DFT results

Al5As5Ga2P2 (space group R3m, #160) was studied in PBE, where its volume of the conventional unit cell (hexagonal axes) equals 957.3 Å³, its number of formula units Z equals 3 and its volume per atom equals 22.79 Å³.
Within r²SCAN+rVV10, HO5SeSm (space group P-1, #2) is found to have a unit-cell volume (Z = 2) of 219.5 Å³ and a volume per atom of 13.72 Å³.
the holmium platinum oxide Ho2Pt2O7 (space group Fd-3m, #227) was studied in r²SCAN, where its cell volume V equals 1046 Å³, its number of atoms in the cell equals 88 and its volume per atom equals 11.89 Å³.
Within r²SCAN+U, the calcium copper vanadium oxide CaCu2V2O8 (space group P21/c, #14) is found to have a cell volume of 677.6 Å³, a number of atoms in the cell of 52 and a volume per atom of 13.03 Å³.
Within HISS, D024 Pd3Ti is found to have a unit-cell volume of 233.6 Å³ and a number of atoms in the cell of 16.
Within r²SCAN, intermetallic CaIrAu (space group Imma, #74) is found to have a unit cell volume of 231.0 Å³, a number of formula units Z of 4 and a volume per atom of 19.25 Å³.
BeCu2Se4Si (space group I-42m, #121) was studied in r²SCAN, where its cell volume (16 atoms) equals 315.4 Å³.
Within r²SCAN, AlSi2 (space group R-3m) is found to have a unit cell volume (hexagonal axes) of 156.2 Å³ and a number of atoms in the cell of 9.
intermetallic Ta5WCr4 (space group P4/mmm, #123) was studied in r²SCAN, where its unit cell volume (10 atoms) equals 151.2 Å³.
Within PBEsol, double perovskite GeLa2MgO6 is found to have a volume of the conventional unit cell (hexagonal axes) of 348.5 Å³ and a number of formula units Z of 3.
Within r²SCAN, the indium niobium oxide InNb3O8 (space group P21/m, #11) is found to have a conventional cell volume (24 atoms) of 380.4 Å³.
Within r²SCAN, the calcium copper phosphide CaCu2P4 (space group Fddd, #70) is found to have a unit cell volume (Z = 8) of 979.4 Å³.
intermetallic YZrAl4 (space group F-43m, #216) was studied in PBEsol, where its cell volume V (Z = 4) equals 444.6 Å³ and its volume per atom equals 18.53 Å³.
Within r²SCAN+U, the hafnium titanium fluoride HfTiF6 (space group Fm-3m, #225) is found to have a cell volume V of 561.3 Å³ and a number of atoms in the cell of 32.
Within r²SCAN, C5Cs3Hf6O10Zr4 (space group Cmcm, #63) is found to have a unit-cell volume (Z = 4) of 1798 Å³ and a volume per atom of 16.05 Å³.
Within r²SCANh, CdInGeSb3 (space group P21) is found to have a volume of the unit cell (12 atoms) of 405.2 Å³.